Simulation summary

1. Sr$_4$Fe$_2$WMoO$_{12}$ (space group P$\bar{1}$): r2SCAN+U unit-cell volume 248.8 Å³, number of formula units Z 1, volume per atom 12.44 Å³
2. WS$_3$ (tungsten(VI) sulfide) (space group P6/mmm): GGA-PBEsol unit-cell volume (12 atoms) 327.1 Å³
3. coloradoite (mercury(II) telluride): r2SCAN meta-GGA unit-cell volume 284.2 Å³, number of formula units Z 4
4. K$_2$ReH$_9$ (potassium enneahydridorhenate) (space group P$\bar{6}$2m): r2SCAN+D4 unit-cell volume (Z = 3) 423.4 Å³
5. MoWO$_5$ (space group Pm): MACE-MPA-0 (machine-learned potential) unit-cell volume (7 atoms) 100.2 Å³, volume per atom 14.32 Å³
6. Bi$_4$Al$_3$I$_{13}$ (space group Pm): r2SCAN+D4 unit-cell volume (Z = 1) 901.0 Å³
7. Ca$_2$TiO$_4$ (space group I4/mmm): r2SCAN meta-GGA unit-cell volume (14 atoms) 174.3 Å³
8. Pd3InAs3 (space group Pmn21): r2SCAN+rVV10 unit-cell volume (42 atoms) 757.3 Å³, volume per atom 18.03 Å³
9. In$_3$As$_2$Sb (space group P3m1): r2SCAN+D3(BJ) unit-cell volume (Z = 1) 180.8 Å³
10. Cd$_3$Zn$_7$Al$_4$Se$_{15}$ (space group P1): r2SCAN meta-GGA unit-cell volume (29 atoms) 715.7 Å³, volume per atom 24.68 Å³
11. AlAsSnSe (space group P3m1): rVV10 unit-cell volume (Z = 1) 112.0 Å³
12. H₄Li₄O₁₀SSe (space group P1): MACE-MPA-0 (machine-learned potential) unit-cell volume (Z = 1) 231.2 Å³
13. Rh$_6$Zn$_3$Al$_2$Ga (space group Cmmm): PET-OMat-S (machine-learned potential) unit-cell volume 328.9 Å³, number of atoms in the cell 24
14. Zr$_2$VH$_6$ (space group P4/nmm): r2SCAN meta-GGA unit-cell volume 145.8 Å³, number of atoms in the cell 18
15. Rb3AuPb4 (space group Pmmn): r2SCAN meta-GGA unit-cell volume (16 atoms) 664.2 Å³
16. wurtzite indium monoantimonide (space group P6$_3$mc): DFT-LDA unit-cell volume (Z = 2) 134.9 Å³
17. InGaN$_2$ (space group Pmc2$_1$): GFN1-xTB (tight binding) unit-cell volume 119.0 Å³, number of atoms in the cell 8
18. Cs$_2$CoPdF$_6$ (space group P4/mmm): r2SCAN+U unit-cell volume 159.4 Å³, number of formula units Z 1, volume per atom 15.94 Å³
19. Ga$_2$AlN$_3$ (space group Immm): GGA-PBEsol unit-cell volume (Z = 2) 108.6 Å³
20. antifluorite dipotassium telluride: AM05 unit-cell volume 548.6 Å³, number of atoms in the cell 12
21. BeZnS$_2$ (space group P$\bar{4}$m2): PET-OMat-S (machine-learned potential) unit-cell volume (Z = 1) 68.77 Å³
22. BaZn$_2$AgGa (space group I4mm): PET-OMAD-S (machine-learned potential) unit-cell volume 219.2 Å³, number of formula units Z 2
23. Hf$_6$FeSb$_2$ (space group P$\bar{6}$2m): GGA-PBEsol unit-cell volume (Z = 1) 179.4 Å³
24. NdZnSbO (space group P4/nmm): r2SCAN meta-GGA unit-cell volume 166.5 Å³, number of formula units Z 2